Formula; Symmetry; Theory; Remark; Result
Cu2 Ge1 Sb2 Si1 Ti2; P-4m2, no. 115; r2SCAN-L; -; "cell volume V 136.8 Å³; number of formula units Z 1; volume per atom 17.10 Å³"
Co6 Ir6 Mo3 Nb1; Imm2, no. 44; r2SCAN meta-GGA; -; cell volume V (32 atoms) 429.8 Å³
B2 NiTi; Pm-3m, no. 221; DFT (PBEsol); -; cell volume V (2 atoms) 26.18 Å³
As2 Fe1; Pnnm, no. 58; DFT (PBEsol); -; "cell volume V 88.26 Å³; number of formula units Z 2; volume per atom 14.71 Å³"
Mo2 S1 Se7 W2; P3m1, no. 156; PBE+D3(BJ); -; "cell volume V 233.7 Å³; number of formula units Z 1"
Al2 In1 P3; I-4m2, no. 119; DFT (PBEsol); -; cell volume V (12 atoms) 263.7 Å³
C1 Ta2 V1; P6_3/mmc, no. 194; WC; -; cell volume V (8 atoms) 111.8 Å³
CdZnS2; P-4m2; DFT (PBE); -; "cell volume V 91.80 Å³; number of formula units Z 1; volume per atom 22.95 Å³"
CsCuSnF6; P312; r2SCAN meta-GGA; -; cell volume V (9 atoms) 179.9 Å³
BaAl2ZrO6; P4/mmm; PET-OMat-S (machine-learned potential); -; "cell volume V 107.8 Å³; number of formula units Z 1"
C30H18; P2_1/c, no. 14; rVV10; -; "cell volume V 877.2 Å³; number of formula units Z 2; volume per atom 9.138 Å³"
ScCrW4; Cm; HSE06 hybrid DFT; -; "cell volume V (Z = 2) 189.1 Å³; volume per atom 15.76 Å³"
Al2 Ir1; P4/mmm, no. 123; revPBE; -; cell volume V (3 atoms) 52.25 Å³
Au2 Ga2 S1 Se3; C2, no. 5; r2SCAN meta-GGA; -; "cell volume V 383.7 Å³; number of formula units Z 2; volume per atom 23.98 Å³"
Al2 S1 Te2; Imm2, no. 44; mBEEF; -; cell volume V (Z = 2) 305.0 Å³
Al4 O7 Sr1; C2/c, no. 15; HSE06 hybrid DFT; -; cell volume V (48 atoms) 628.8 Å³
Ge3C; P3m1; GFN1-xTB (tight binding); -; "cell volume V (8 atoms) 147.1 Å³; volume per atom 18.39 Å³"
Cu3 Ga4 Sc2; Cmce, no. 64; r2SCAN meta-GGA; -; "cell volume V 559.1 Å³; number of atoms in the cell 36"
Hf4 N8 Sc3; C2/m, no. 12; r2SCAN meta-GGA; -; "cell volume V (Z = 2) 363.9 Å³; volume per atom 12.13 Å³"
Pt2Pb3; P-3m1; HSE12s; -; cell volume V (5 atoms) 120.3 Å³
Al1 In1 N1 Sb1; Pmm2, no. 25; MACE-MPA-0 (machine-learned potential); doubtful: it relaxed to a cell whose proportions differ from the given one's by over 8%; cell volume V (4 atoms) 83.04 Å³
Nb1 Ru2; Fd-3m, no. 227; HSE06 hybrid DFT; -; "cell volume V 362.7 Å³; number of atoms in the cell 24"
Ag1 Hf1 Mo1 Ti1; P4mm, no. 99; r2SCAN meta-GGA; -; "cell volume V 70.93 Å³; number of formula units Z 1"
ScSn2BiO6; Amm2; DFT (PBEsol); -; cell volume V (20 atoms) 295.6 Å³
Ba2 O3 Pd1; Immm, no. 71; r2SCAN meta-GGA; -; "cell volume V 210.0 Å³; number of atoms in the cell 12"
Co3 Si1; Cmcm, no. 63; PET-OMat-S (machine-learned potential); -; cell volume V (16 atoms) 171.4 Å³
Bi1 Sb1 Sc2 Se2; P4mm, no. 99; r2SCAN meta-GGA; -; cell volume V (Z = 1) 150.4 Å³
In2 Ti5 Zn1; I4/mmm, no. 139; r2SCAN meta-GGA; -; "cell volume V 285.0 Å³; number of formula units Z 2"
RuNi3Cu4; Cmm2; r2SCAN meta-GGA; -; "cell volume V 183.7 Å³; number of atoms in the cell 16; volume per atom 11.48 Å³"
NaCl-type ScAs; -; SevenNet-l3i5 (machine-learned potential); -; "cell volume V 165.3 Å³; number of formula units Z 4"
MgTeO3; R3c; r2SCAN+rVV10; -; "cell volume V (hexagonal axes, 30 atoms) 392.7 Å³; volume per atom 13.09 Å³"
orthorhombic BiFeO3; -; r2SCAN+U; -; cell volume V (Z = 4) 240.4 Å³